Formula  Symmetry  Functional  Remark  Result
CsCl-type LaZn  Pm-3m  PET-OMat-S (machine-learned potential)  -  unit cell volume 53.13 Å³; number of formula units Z 1
CaB2C2  No. 58  r²SCAN  -  unit cell volume (10 atoms) 109.7 Å³
Sr2Ga3  No. 63  SG4  -  unit cell volume (20 atoms) 543.7 Å³; volume per atom 27.19 Å³
Ti2Pt2NiCuZn2  No. 115  r²SCAN  -  unit cell volume (Z = 1) 111.3 Å³
RbK4CuSb2  No. 166  PBEsol  -  unit cell volume (hexagonal axes) 846.5 Å³; number of atoms in the cell 24
Ti6NbWFe4  No. 139  r²SCAN  -  unit cell volume (24 atoms) 337.6 Å³
Zn3IrAu2  No. 123  PBEsol  -  unit cell volume (6 atoms) 87.93 Å³
BiNb2O6  C2/c  r²SCAN  -  unit cell volume (36 atoms) 466.6 Å³
CoRuPt2Ni3  No. 44  HSE06  doubtful: the cell isn't fully relaxed  unit cell volume 185.8 Å³; number of atoms in the cell 14
Y5Nb2O12  No. 12  MACE-MPA-0 (machine-learned potential)  -  unit cell volume 521.7 Å³; number of formula units Z 2
Sc4N2Se3  No. 12  PBEsol  -  unit cell volume (18 atoms) 333.2 Å³; volume per atom 18.51 Å³
Ir3Pb4  No. 166  optPBE-vdW  -  unit cell volume (hexagonal axes) 496.6 Å³; number of formula units Z 3; volume per atom 23.65 Å³